Computed values

According to r2SCAN+U, Fe2YBaO5 in Pmma has a bulk modulus of 141 GPa.

According to r²SCAN, OsTaLiGe in F-43m has an energy above hull of 0.0 meV/atom, a cohesive energy of 5.78 eV/atom, a density of 13.11 g/cm³ and a formation energy with spin-orbit coupling of -0.390 eV/atom.

At the r²SCAN level, ScMgHfFe in P4mm shows a colour CIELAB (L*) of 78, a colour CIELAB (a*) of -1, a colour CIELAB (b*) of 2 and a colour CIELAB (C*) of 3.

At the r²SCAN level, PrCuSn in P63/mmc shows a wavelength (dip in reflectance) of 480 nm and a reflectance (dip in reflectance) of 33 %.

At the r²SCAN level, ZrRhBi in F-43m shows a mean phonon frequency (Zr) of 168 cm-1, a mean phonon frequency (Rh) of 159 cm-1 and a mean phonon frequency (Bi) of 111 cm-1.

At the r2SCAN with HSE06 band edges level, a fluorine-on-sulfur substitution in Mg6Se5S in C2/m (Δμ at the growth limit of lowest defect ΔHf) shows a formation energy with Fermi level in mid gap of 0.35 eV.

According to r2SCAN+rVV10, ordered In0.5Al0.5S in C2/c has a bulk modulus of 27 GPa.

At the r2SCAN+rVV10 level, PdTeS in P3m1 shows a field gradient Vzz (Te) of 2.54 ×10²¹ V/m², a field gradient's asymmetry (Te) of 0.00, a field gradient Vzz (S) of 2.52 ×10²¹ V/m², a field gradient's asymmetry (S) of 0.00, a quadrupole coupling size (S) of 4.24 MHz and a highest NQR line (S) of 2.12 MHz.

At the r2SCAN+rVV10 with HSE06 band edges level, cubic LaAlO3(100) on Cs2S(100) shows a valence offset (film less substrate) of -1.01 eV and a conduction offset (film less substrate) of 0.640 eV.

At the TM level, NaPbIrH6 in P3m1 shows a calculated band gap of 1.9 eV.

At the r²SCAN level, GaY4N3 in P6_3/mmc shows a field gradient Vzz (Ga) of -20.9 ×10²¹ V/m², a field gradient's asymmetry (Ga) of 0.00, a quadrupole coupling size (Ga) of 86.2 MHz and a highest NQR line (Ga) of 43.1 MHz.

At the r2SCAN+rVV10 level, Al2Te5 in C2/c shows a barrier to sliding of 1.47 meV/Å² and a barrier to sliding, at the harder gap if there are two of 1.47 meV/Å².

According to HSE06+SOC, n-type conduction in Be2BO3F in R-3c has a Seebeck coefficient at 600 K (doping 1e+18 per cm³) of -522 μV/K, a Seebeck coefficient at 600 K (doping 1e+19 per cm³) of -325 μV/K and a Seebeck coefficient at 600 K (doping 1e+20 per cm³) of -145 μV/K.

At the r2SCAN+U level, ZrVO4 in P21/c shows a quadrupole coupling size (V) of 8.06 MHz and a highest NQR line (V) of 1.59 MHz.

At the r²SCAN level, CdCs2Cl3I in I4mm shows a static permittivity of 8.

According to r2SCAN+rVV10, HoTl(110)/As2Se3(010) (remark: this method failed a lab check: work of separation) has a work of separation of 2.22 J/m².

At the r²SCAN level, Ag3Zn2 in C2/c shows a field gradient Vzz (Zn) of -0.72 ×10²¹ V/m², a field gradient's asymmetry (Zn) of 0.96, a quadrupole coupling size (Zn) of 2.13 MHz and a highest NQR line (Zn) of 0.569 MHz.

At the r2SCAN+rVV10 level, Na6Ge2Se7 in C2/c shows an energy of the cheapest swap of two unlike atoms of 2.36 eV.

At the r²SCAN level, Cr4Y2Ge3C3 in C2/c shows a resistivity times mean free path along worst axis of 166 ×10⁻¹⁶ Ω m².

At the r2SCAN+rVV10 level, CrAsSe3 in Pnma shows an electron density of states mass of 0.33 m_e, an effective density of conduction states at 300 K of 4.7e+18 per cm³, a distance to the next conduction band of its spin of 0.14 eV, a distance to the conduction bottom of the other spin of 0.15 eV, a hole mass of 1.1 m_e and a hole density of states mass of 0.87 m_e.

According to r2SCAN+rVV10, AuK2AsS4 in P2_1/m has an electrons per atom (filled shells, As 4p) of 2.8, an electrons per atom (filled shells, S 3p) of 4.7 and a band centre from the valence band top (filled shells, S 3p) of -2.35 eV.

According to SevenNet-l3i5 (machine-learned potential), BaCuAs2 in Cmcm (on the lattice of BaPdAs2) has a lowest optical phonon at the zone centre (negative if imaginary) of -35.09 cm⁻¹.

According to r²SCAN, TaV2B4 in Immm has a colour CIELAB (L*) of 77, a colour CIELAB (a*) of 1, a colour CIELAB (b*) of 3 and a colour CIELAB (C*) of 3.

At the r2SCAN+U level, Co2AgAc3O9 in Cc shows a net moment of 0.0 μB/atom.

According to r2SCAN+U, VO2Te in C2/m has a site moments (V) of 1.81 μB.

According to HSE06, Cd2Be2STe3 in Pmm2 has a volume of 26 Å³/atom.

At the evGW0@r2SCAN level, InSiO3 in P-31m shows a calculated smallest direct gap of 4.544 eV.

According to rVV10, a two-dimensional (2D) nanosheet of TaZr2S6 in C2/m (2 ML) has a cleavage energy of 0.4 J/m2.

At the r2SCAN+rVV10 level, P63mc AlN(0001)A on P63/mmc Sc2O2S(0001) shows a work of separation of 3.55 J/m², a shortest distance across of 1.78 Å and an interface dipole of -1.86 eV.

According to r2SCAN+rVV10, La3GeSe2 in Immm has a mean interband ε2 from 800 to 2500 nm of 4.3.

According to HSE06, In2AuS3Cl in R-3m has a calculated least direct gap of 1.11 eV.

At the r²SCAN level, a NiHoB4(110) slab in I4/mmm (B termination above Ni) shows a work function of 5.0 eV.